Computed values

crystal	space group	system	method	remark	result	measured
monoclinic Hg5ZnS5Te	Cm, monoclinic	lattice fixed to that of Pb5ZnS5Te	HSE	-	calculated minimum vertical band gap 0.724 eV	-
hexagonal LaSeF	P63/mmc, hexagonal	Zr atom occupying a La lattice site (Zr_La), Δμ at the growth limit of lowest defect ΔHf	r²SCAN with HSE06 band edges	further charges may be stable	defect formation energy E^f for a mid-gap Fermi level 0.90 eV	-
orthorhombic Ga4As2S3	Cmc21, orthorhombic	-	r²SCAN+rVV10	-	shear elastic modulus 30 GPa; Young's modulus 74 GPa	-
monoclinic PbHS	P21/c, monoclinic	-	HSE	-	calculated band gap 2.4 eV	-
rhombohedral Li2CaMnCl6	R3, rhombohedral	-	r²SCAN+U	-	saturation magnetisation μ_0M_s 0.27 T	-
1T-NbS2	-	-	r²SCAN+D3(BJ)	-	heat of formation -1.3 eV per atom	NbS2 (phase not stated): formation enthalpy -356 kJ/mol (298.15 K)
famatinite-type Cu3SbSe4(110) slab	-	half a layer of Se termination above 2 Cu and, on the other side, half a layer of Se termination above CuSbSe2	r²SCAN	-	surface energy averaged over both terminations 0.36 J m-2; mean surface stress (fxx + fyy)/2 (tension positive) 0.4 N/m	-
Ba2FeBiO6	Fm-3m	-	LAK	not the ground state	magnetic moment 0.3 μB/atom	-
BaRh2(P2O7)2	P-1	(010) surface, ending in half a plane of Ba over O, from the bulk band edges	HSE	-	valence band maximum below the vacuum level 6.4 eV	-
orthorhombic NaCoF3	Pnma, orthorhombic	-	r²SCAN+U	-	calculated min. direct gap 3.82 eV	-
tetragonal PrOBr	P4/nmm, tetragonal	F atom occupying an O lattice site (F_O), Δμ at the growth limit of lowest defect ΔHf	r²SCAN+rVV10 with HSE06 band edges	further charges may be stable	defect formation energy E^f for a mid-gap Fermi level -1.57 eV	-
Sn (100)/B-type pentoxide-type Ta2O5 (111)	-	-	r²SCAN+rVV10 with HSE06 band edges	-	electron Schottky barrier 1.14 eV	-
monoclinic CsCu2Sc3Te6	C2/m, monoclinic	-	r²SCAN+rVV10	-	bulk modulus 39 GPa	-
hexagonal SrTa4O11	P6322, hexagonal	neutral O vacancy defect (Vac_O), Wyckoff 4f, x = 1/3, y = 2/3, z = 0.03, oxygen-rich growth	r²SCAN	-	unrelaxed formation energy E_f 5.98 eV; change in net magnetic moment 0.0 μB	-
tetragonal NdZn11	I41/amd, tetragonal	-	r²SCAN	metallic, and in good metals electrons carry most of the heat	B/G ratio 1.64; vl 4.72 km/s; shear wave velocity 2.74 km/s; vm 3.04 km/s; Debye temp. 363 K; amorphous limit of the lattice thermal conductivity 0.91 W/m-K	-
CeBiBr6	C2/m	-	r²SCAN+rVV10	-	electron band mass 9.90 m₀	-